Task: estimate the DFT-r2SCAN result for CoIr₃ in Cmmm.
Answer: computed energy gap 0.00 eV

Q: What does DFT-HSE06 give for C5H4ClNO2 in P21/c?
A: The computed energy gap is 3.71 eV.

Q: What does LDA (VWN) give for Al₃Co₅ in Im3̄m?
A: The computed energy gap is 0.00 eV.

Task: estimate the DFT-r2SCAN result for IrLa₃Rh₂ in C2/m.
Answer: computed energy gap 0.00 eV

Q: What does DFT-r2SCAN give for HfPtSi in Pnma?
A: The computed energy gap is 0.00 eV.

Q: What does HSE06+D3 give for YPO4·2H2O in C2/c?
A: The computed energy gap is 7.87 eV.

Task: estimate the DFT-HSE06 result for K₃NbO₂S₂ in Fmm2.
Answer: computed energy gap 4.06 eV

Task: estimate the DFT-r2SCAN result for AsGeSc₂ in Cmcm.
Answer: computed energy gap 0.00 eV

Q: What does r2SCAN+U give for Mn₃NiO₂₄P₆Sn₂ in P1?
A: The computed energy gap is 0.38 eV.

Task: estimate the DFT-HSE06 result for FrBiBr6 in R-3.
Answer: computed energy gap 1.21 eV

Q: What does optPBE-vdW give for CoIrNb₂Ni₈ in P4̄m2 (uniaxial strain ∥ [100]: +0.8%)?
A: The computed energy gap is 0.00 eV.

Task: estimate the DFT-r2SCAN result for Ru₅Si₄Zn in R3̄m.
Answer: computed energy gap 0.00 eV